First-principles data

[HSE03] Cu2O (Pn-3m), +1.5% uniaxial strain along [001]: calculated Eg^dir = 1.802 eV; vs experiment: unstrained Cu2O (cuprite, Pn-3m): band gap 2.0 eV
[r2SCAN] K3AuO (Pm-3m): calculated Eg^dir = 0.770 eV